| Formula | Symmetry | Functional | Result |
|---|---|---|---|
| La2Zn3Sn | Fmmm | r²SCAN | energy above hull 30 meV/atom; cohesive energy 3.15 eV/atom; states at Fermi level 0.55 per eV per atom; unenhanced Sommerfeld coefficient 7.74 mJ/(mol K²); density 6.65 g/cm³; formation energy with spin-orbit coupling -0.559 eV/atom |
| Ca2Mg5Ag3 | Cmc21 | r²SCAN | energy above hull 34 meV/atom; cohesive energy 2.31 eV/atom; states at Fermi level 0.49 per eV per atom; unenhanced Sommerfeld coefficient 11.5 mJ/(mol K²); density 3.72 g/cm³ |
| AgGeO(AsO4) | C2/c | r²SCAN | vibrational entropy (50 K) 12.8 J/(mol K); vibrational entropy (100 K) 44.0 J/(mol K); vibrational entropy (200 K) 108.0 J/(mol K); vibrational entropy (298 K) 161.6 J/(mol K); vibrational entropy (600 K) 279.2 J/(mol K); vibrational entropy (1000 K) 375.2 J/(mol K) |
| Rh5Sn3 | Pbam | r2SCAN, harmonic, at constant volume | harmonic heat capacity at 298 K by r2SCAN 191.2 J/(mol K) |
| ScZr2B6 | P6/mmm | r²SCAN | energy above hull 0.0 meV/atom; cohesive energy 6.86 eV/atom; states at Fermi level 0.17 per eV per atom; unenhanced Sommerfeld coefficient 3.51 mJ/(mol K²); density 5.29 g/cm³ |
| Rh2IrPt9 | P4/mmm | r²SCAN | energy above hull 38 meV/atom; cohesive energy 5.74 eV/atom; states at Fermi level 1.68 per eV per atom; unenhanced Sommerfeld coefficient 47.5 mJ/(mol K²); density 19.94 g/cm³; formation energy with spin-orbit coupling 0.014 eV/atom |
| TiCrN | P4/nmm | PBEsol+DMFT | electronic heat capacity coefficient γ 5.259 mJ/(mol K²) |
| ZrMnAl5 | P4/mmm | r²SCAN | energy above hull 66 meV/atom; cohesive energy 4.19 eV/atom; states at Fermi level 0.29 per eV per atom; unenhanced Sommerfeld coefficient 4.76 mJ/(mol K²); density 3.98 g/cm³ |